Simulation summary

compound	symmetry	experiment	theory	frequency of the highest polar LO mode [cm^-1]
infinite-layer CaCuO2	-	-	PBEsol+U	662
Ga3SiCN3	Pm	-	DFT-r2SCAN	894
SnGeS2	Pmn21	-	r2SCAN and r2SCAN+rVV10	331
Sr4GaRuO8	Cmmm	-	r2SCAN and HSE06	750
barium tetragermanate-type BaSi4O9	P321	-	DFT-r2SCAN	1105
PdF2-type CoF2	-	-	r2SCAN+U and HSE06	511
YZnInTe3	Pnma	-	r2SCAN and r2SCAN+rVV10	207
BaAl2Cl8	P2/c	-	r2SCAN and r2SCAN+rVV10	537
YPdF5	P-1	-	DFT-r2SCAN	613
BaCu2Se2	I4/mmm	-	DFT-r2SCAN	166
Sr2CaMoN4	Pmn21	-	DFT-r2SCAN	861
ordered SnSe0.25S0.75	Pm	-	r2SCAN and r2SCAN+rVV10	293
double perovskite LiLa2TaO6	-	-	DFT-r2SCAN	658
Na4Al3Si3O12Cl	P-43n	-	DFT-r2SCAN	1071
Ag2SO3	P21/c	-	DFT-r2SCAN	1031
BaY2ZnO5	Pnma	-	DFT-r2SCAN	603
zircon-type DyVO4	-	-	DFT-r2SCAN	970
half-Heusler HoNiSb	-	-	DFT-r2SCAN	191
PbNi3(P2O7)2	P21/c	-	r2SCAN+U and HSE06	1223
coffinite (USiO4)	-	-	r2SCAN+U and HSE06	1037
rock-salt MnO	Fm-3m	zone-centre LO phonon 570 cm⁻¹ (reflectance)	r2SCAN+U and HSE06	543
post-perovskite Fe2O3	-	-	r2SCAN+U and HSE06	663
MgCdTe2	P-4m2	-	r2SCAN and r2SCAN+rVV10	284
La2O2(SeO4)	C2/c	-	DFT-r2SCAN	915